r²SCAN gives the Sr-Ir-In-Sn compound SrIrInSn in R3m a ρλ figure of merit along the worst transport axis of 20.1 ×10⁻¹⁶ Ω m².
r²SCAN gives the Sc-Ir-Al compound Sc$_{2}$IrAl$_{3}$ in R$\bar{3}$m a ρλ figure of merit along the worst transport axis of 14.0 ×10⁻¹⁶ Ω m².
r²SCAN predicts that Mn5Si3-type Y$_{5}$Si$_{3}$ has a ρλ figure of merit along the worst transport axis of 48.2 ×10⁻¹⁶ Ω m².
r²SCAN gives Hf3Cu2Al3 in Cmcm a ρλ figure of merit along the worst transport axis of 21.0 ×10⁻¹⁶ Ω m².
r²SCAN gives Zr2NiPd3Al2 in P3m1 a ρλ figure of merit along the worst transport axis of 16.7 ×10⁻¹⁶ Ω m².
r²SCAN gives magnesium palladium phosphide (MgPd$_{8}$P$_{2}$) in C2/m a ρλ figure of merit along the worst transport axis of 20.6 ×10⁻¹⁶ Ω m².
r²SCAN gives the Mg-Ag-Ga compound Mg$_{2}$Ag$_{5}$Ga$_{4}$ in P$\bar{1}$ a ρλ figure of merit along the worst transport axis of 20.2 ×10⁻¹⁶ Ω m².
r²SCAN predicts that BaRh4Si4 in I4/m has a ρλ figure of merit along the worst transport axis of 29.4 ×10⁻¹⁶ Ω m².